PBEsol run on ZnTi4N3 (P63/mmc), partner: Zn(0001) finished: work of adhesion to Zn(0001) (PBEsol) = 3.06 J/m^2, wetting ratio with the zinc (0001) surface calculated using the PBEsol functional = 3.17